Computed values

| formula | symmetry | functional | remark | result |
|---|---|---|---|---|
| AgAu₂N | #123 | DFT-PBEsol | - | unit cell volume 75.90 Å³; number of formula units Z 1 |
| FeO₂Cl | #12 | DFT-PBEsol | doubtful | unit cell volume 195.4 Å³; number of formula units Z 4 |
| Cd₂AsI | #156 | PET-OMAD-S+D3(BJ) (machine-learned potential) | - | unit cell volume 124.5 Å³; number of formula units Z 1 |
| Nb₃W₃PtAl | #146 | PET-OMat-S (machine-learned potential) | - | unit cell volume (hexagonal axes) 400.8 Å³; number of formula units Z 3; volume per atom 16.70 Å³ |
| CaHfH₆ | #166 | DFT-PBE | - | unit cell volume (hexagonal axes, Z = 3) 183.2 Å³ |
| Li₂VNbO₆ | #148 | DFT-PBE | - | unit cell volume (hexagonal axes, Z = 3) 302.7 Å³ |
| Pb₂ZrHfO₆ | #25 | DFT (LDA) | - | unit cell volume (10 atoms) 138.9 Å³ |
| W₂Si | #164 | DFT-PBEsol | - | unit cell volume 44.10 Å³; number of atoms in the cell 3 |
| Ni₃Pd₂ | #166 | DFT-PBEsol | - | unit cell volume (hexagonal axes, 15 atoms) 184.5 Å³ |
| Ba5Zn3 | P4/mmm | r²SCAN+rVV10 | - | unit cell volume (Z = 1) 320.2 Å³ |
| RbInBiH | #156 | HSEsol | - | unit cell volume 120.8 Å³; number of atoms in the cell 4 |
| TlGaO₂Cl₂ | #15 | r²SCAN+D4 | - | unit cell volume 448.7 Å³; number of atoms in the cell 24 |
| LuNiOsH6 | R3m | DFT (r2SCAN) | - | unit cell volume (hexagonal axes, Z = 3) 238.4 Å³; volume per atom 8.830 Å³ |
| AsSeI | #14 | vdW-DF-cx | - | unit cell volume 336.5 Å³; number of atoms in the cell 12; volume per atom 28.04 Å³ |
| Ba₄Ca₄Zn₃Cd | #8 | DFT (r2SCAN) | - | unit cell volume 961.6 Å³; number of formula units Z 2 |
| Sr₂Pd₆Ga | #12 | BEEF-vdW | - | unit cell volume 364.3 Å³; number of atoms in the cell 18 |
| Co2MnSn | Fm-3m | hybrid DFT (HSE06) | doubtful | unit cell volume (16 atoms) 239.6 Å³ |
| AgNiSi2O6 | C2/c | PBE+U | - | unit cell volume 460.8 Å³; number of atoms in the cell 40 |
| Co₄IrPtNi₂Si₈ | #8 | GFN1-xTB (tight binding) | - | unit cell volume 434.1 Å³; number of atoms in the cell 32 |
| Rh₃Zn₄ | #148 | DFT (r2SCAN) | - | unit cell volume (hexagonal axes, 42 atoms) 560.3 Å³; volume per atom 13.34 Å³ |
| Pd2AuHg | Fm-3m | DFT (r2SCAN) | - | unit cell volume 271.6 Å³; number of atoms in the cell 16 |
| Ge | Fm-3m | PBE+rVV10L | - | unit cell volume 78.26 Å³; number of atoms in the cell 4 |
| EuBi₂O₄ | #12 | r²SCAN+rVV10 | - | unit cell volume (Z = 4) 500.6 Å³; volume per atom 17.88 Å³ |
| Hf₃Co₂Ga₄ | #174 | DFT (r2SCAN) | - | unit cell volume 141.3 Å³; number of formula units Z 1; volume per atom 15.70 Å³ |
| Bi2OS2 | P4/nmm | rVV10 | - | unit cell volume 227.6 Å³; number of formula units Z 2 |
| ZrTiSi₂ | #6 | DFT-PBEsol | - | unit cell volume 255.4 Å³; number of atoms in the cell 16 |
| gold(III) oxide chloride (AuOCl) | #148 | r²SCAN+rVV10 | - | unit cell volume (hexagonal axes, Z = 18) 1025 Å³ |
| C₈H₁₉AlCl₂N₂ | #4 | DFT (LDA) | - | unit cell volume (64 atoms) 554.7 Å³ |
| Mg₂CdZnTe₄ | #8 | PET-OMat-S (machine-learned potential) | - | unit cell volume 539.6 Å³; number of formula units Z 2 |
| Na₃Sc₂V₃O₁₂ | #230 | DFT (r2SCAN) | - | unit cell volume 1987 Å³; number of formula units Z 8 |
| CrHg₃ | #139 | mBEEF | not the ground state | unit cell volume 168.8 Å³; number of formula units Z 2; volume per atom 21.09 Å³ |
| rubidium calcium trichloride (RbCaCl₃) | #161 | PET-OMat-S+D3(BJ) (machine-learned potential) | - | unit cell volume (hexagonal axes) 900.3 Å³; number of formula units Z 6 |